Simulation summary

Crystal	Space group	System	Functional	Result
K<sub>3</sub>AsO<sub>3</sub>Se	P2<sub>1</sub>/m	-	DFT (r2SCAN)	m*<sub>h</sub>,b 4.4 m_e; hole eff. mass (13° from c) 21 m_e; hole effective mass m<sub>h</sub>* at 13° from the (100) normal 47 m_e
SrYNi<sub>2</sub>P<sub>2</sub>	P6<sub>3</sub>/mmc	-	DFT (r2SCAN)	Sr 4d projected DOS at the Fermi level (states/eV per Sr atom) 0.13; Y 4d projected DOS at the Fermi level (states/eV per Y atom) 0.30; Ni 3d projected DOS at the Fermi level (states/eV per Ni atom) 0.37; P 3p projected DOS at the Fermi level (states/eV per P atom) 0.21
Ba(OH)Br	Pnma	N<sub>O</sub>	DD-RSH-CAM	(+3/+2) defect level above the top of the valence band 0.73 eV; (+3/+2) defect level below the bottom of the conduction band 6.81 eV; (+2/+1) defect level above the top of the valence band 2.73 eV; (+2/+1) defect level below the bottom of the conduction band 4.81 eV; (+1/0) defect level above the top of the valence band 3.63 eV; donor ionization energy (+1/0) 3.91 eV
Ti3Bi	Pm-3n	-	DFT (r2SCAN)	bulk modulus 109 GPa
Sr<sub>2</sub>Pb<sub>2</sub>Cu<sub>3</sub>CmO<sub>8</sub>	P2/m	-	DFT (r2SCAN)	energy above the ground-state hull 12 meV per atom; cohesive energy (E<sub>coh</sub>) 4.83 eV per atom; crystal density 8.22 g/cc; total magnetization 0.00 μB per formula unit; spin-orbit-corrected formation energy per atom -1.835 eV per atom
Sr<sub>3</sub>Al<sub>4</sub>O<sub>9</sub>	P-1	-	DFT (r2SCAN)	highest polar LO phonon frequency 909 cm-1
olivine-type Mg2SiS4	Pnma	S on Si's site, in the growth that favours it most	r2SCAN with HSE06 band edges	midgap formation energy 2.20 eV
Co2As2O5	P-1	-	r2SCAN+U	hole mass m<sub>h</sub> at 11° off the b-axis 7.1 m_e; hole mass m<sub>h</sub> at 29 degrees from [11−1] 14 m_e; hole mass m<sub>h</sub> at 18 degrees from [1−11] 22 m_e
Sc6PdIn5	Cmmm	-	DFT (r2SCAN)	relative change in magnetic moment per unit volumetric strain, (dM/M)/(dV/V) 1.14; inverse volume compressibility 77.3 GPa
Zr<sub>2</sub>C	P4<sub>2</sub>/mnm	-	DFT (r2SCAN)	average Bader volume of Zr 17.6 Å3; average Bader volume of C 16.3 Å3
murdochite-type Ni<sub>6</sub>MnO<sub>8</sub>	Fm-3m	start: r²SCAN	G0W0@r2SCAN	G₀W₀(r²SCAN) bandgap 2.83 eV; G0W0/r2SCAN lowest spin-allowed direct bandgap 2.90 eV; spin splitting of the conduction band edge (r2SCAN+G0W0) 0.43 eV; valence band edge spin splitting (G0W0 on r2SCAN) 0.04 eV
Sr<sub>2</sub>In<sub>3</sub>Bi<sub>2</sub>	C2/m	(110) facet, d<sub>slab</sub> = 9.5 Å	DFT (LDA)	surface energy per unit area 0.53 J m-2